r2SCAN gives Ca2Cu2Au (space group C2/m) a conventional cell volume (Z = 4) of 433.0 Å³ and a volume per atom of 21.65 Å³.

PET-OMAD-S (machine-learned potential) predicts that Mg3YPd4 (space group P4/mmm) has a conventional cell volume of 135.8 Å³, a number of formula units Z of 1 and a volume per atom of 16.98 Å³.

PBEsol gives WRu6Si5 (space group Cmmm) a conventional cell volume (Z = 2) of 308.3 Å³.

PBEsol gives antifluorite dipotassium monoxide (space group No. 225) a conventional cell volume of 255.7 Å³ and a number of atoms in the cell of 12.

SCAN predicts that GeSiN₂O (space group No. 8) has a conventional cell volume (10 atoms) of 128.8 Å³.

MACE-MPA-0 (machine-learned potential) predicts that NbWC₂ (space group No. 25) has a conventional cell volume (Z = 1) of 43.74 Å³.

PBEsol gives V₈SiGe₃ (space group No. 89) a conventional cell volume of 161.9 Å³ and a number of formula units Z of 1.

r2SCAN predicts that SrAl2 (space group Imma) has a conventional cell volume (Z = 4) of 301.1 Å³.

SevenNet-l3i5 (machine-learned potential) predicts that CdAg2Sn (space group Fm-3m) has a conventional cell volume of 336.2 Å³ and a number of formula units Z of 4.

r2SCAN gives Sc₂GaO₄ (space group No. 71) a conventional cell volume of 172.8 Å³ and a number of formula units Z of 2.

r2SCAN gives Cs₃Er₂F₉ (space group No. 160) a conventional cell volume (hexagonal axes) of 878.6 Å³ and a number of formula units Z of 3.

r²SCAN+D3(BJ) gives W₃Li₂ (space group No. 139) a conventional cell volume (10 atoms) of 152.0 Å³.

r2SCAN predicts that Na4AuSn (space group Fmmm) has a conventional cell volume of 1218 Å³ and a number of formula units Z of 8.

PBE+U gives CrSO4 (space group Pnma) a conventional cell volume (Z = 4) of 311.5 Å³.

HISS gives CaCo₂SiSb (space group No. 107) a conventional cell volume (Z = 2) of 165.9 Å³.

r2SCAN predicts that TaHfW₃ (space group No. 107) has a conventional cell volume of 171.8 Å³, a number of atoms in the cell of 10 and a volume per atom of 17.18 Å³.

r2SCAN gives CrCoAl₂ (space group No. 123) a conventional cell volume of 51.88 Å³ and a number of formula units Z of 1.

r²SCAN+rVV10 predicts that LaYHfSe₅ (space group No. 19) has a conventional cell volume (Z = 4) of 763.8 Å³ and a volume per atom of 23.87 Å³.

PBE predicts that NaW₇ (space group No. 115) has a conventional cell volume of 132.4 Å³ and a number of formula units Z of 1.

PBE gives SnTiO₂S (space group No. 123) a conventional cell volume (Z = 1) of 76.90 Å³.

PET-OMAD-S (machine-learned potential) gives NaIrS₂ (space group No. 164) a conventional cell volume of 71.17 Å³, a number of atoms in the cell of 4 and a volume per atom of 17.79 Å³.

MACE-MPA-0 (machine-learned potential) predicts that tetragonal lead(II) titanate has a conventional cell volume (5 atoms) of 72.17 Å³ and a volume per atom of 14.43 Å³.

r2SCAN gives TaNiTe₂ (space group No. 53) a conventional cell volume of 379.7 Å³, a number of atoms in the cell of 16 and a volume per atom of 23.73 Å³.

PBE predicts that CdIn₂ (space group No. 225) has a conventional cell volume (12 atoms) of 344.2 Å³.

PET-OMat-S (machine-learned potential) predicts that NiPdCu₄Si₂ (space group No. 65) has a conventional cell volume of 195.3 Å³, a number of formula units Z of 2 and a volume per atom of 12.21 Å³.

r2SCAN gives Sc₅Ge₂Se₂ (space group No. 64) a conventional cell volume (36 atoms) of 712.1 Å³.

r²SCAN+D3(BJ) gives WMoS₂Te₂ (space group No. 8) a conventional cell volume (12 atoms) of 266.3 Å³.

rev-vdW-DF2 gives Cs₂GaSbBr₆ (space group No. 148) a conventional cell volume (hexagonal axes, Z = 3) of 1106 Å³.

optB86b-vdW gives LiSrSb (space group No. 62) a conventional cell volume (12 atoms) of 322.9 Å³.

SevenNet-l3i5+D3(BJ) (machine-learned potential) predicts that Bi₂SSe₂ (space group No. 166) has a conventional cell volume (hexagonal axes, Z = 3) of 408.6 Å³.

r2SCAN predicts that YFeB₂O₆ (space group No. 148) (remark: not the ground state) has a conventional cell volume (hexagonal axes, 30 atoms) of 311.0 Å³.

PBE predicts that rubidium hexafluorostannate(IV) (Rb₂SnF₆) (space group No. 164) has a conventional cell volume of 164.0 Å³ and a number of atoms in the cell of 9.